Simulation summary

crystal & space group & case & theory & remark & result \\
\hline
CePdIn5 & P4/mmm & - & r2SCAN & - & volume 24.1 Å3/atom \\
MnCoIrSn & F-43m & - & r2SCAN & - & m(Mn) 3.68 μB; m(Co) 1.48 μB; m(Ir) 0.19 μB; m(Sn) -0.04 μB \\
V6IrAl & Pm-3 & neutral H_i center, calculated in a cell of 32 atoms & HSE06 & - & density of electronic states g(E) within roughly 0.4 eV on either side of the Fermi level 0.614 states/eV per atom \\
BaMo3O10 & P21/c & v_O center, 4e (0.11, 0.61, 0.66) & r2SCAN with HSE06 band edges & further charges may be stable & (+2/+1) thermodynamic transition level above the valence band edge 2.87 eV; (+2/+1) thermodynamic transition level below the conduction band edge 0.89 eV \\
PaF5 & I4/m & - & r2SCAN+rVV10 shifted to the HSE06 gap & - & direct absorption onset at α = 1 μm⁻¹ 6.75 eV; computed absorption onset energy minus bandgap 0.18 eV; direct absorption onset at α = 10 μm⁻¹ 7.56 eV; α at 589 nm (direct transitions only) 0.00 per μm; maximum theoretical PV efficiency for a 0.5-micrometer-thick absorber (direct absorption only) 0.0 % \\
Hf2Zn2In & P4/mbm & - & r2SCAN & - & interband part of Im ε(ω) at a photon energy of 3 eV 14; interband part of Im ε(ω) at a photon energy of 5 eV 11 \\
Cs2NaPuF6 & Fm-3m & - & r2SCAN+U & - & volume 19.4 Å3/atom \\
thortveitite-type Mg2As2O7 & C2/m & - & r2SCAN+rVV10 & - & rigidity modulus 58 GPa; modulus of elasticity 149 GPa \\
BiScO3 & R3c & at 300 K & r2SCAN & - & phonon frequency at which cumulative κ_lat reaches 50% of the total 45 cm-1; phonon frequency at which cumulative κ_lat reaches 90% of the total 209 cm-1 \\
ZnAlSiN3 & P21 & - & r2SCAN & - & net spin moment 0.00 μB/atom \\
Bi3V2Br4(112) slab & P-1 & - & r2SCAN+rVV10 & perhaps lowered by a distortion & γ_surf 0.40 J/m2 \\
CdAsP(001) slab & I212121 & outermost layer 2 As, subsurface P, from the bulk band edges & r2SCAN & - & conduction band minimum below the vacuum level 4.48 eV \\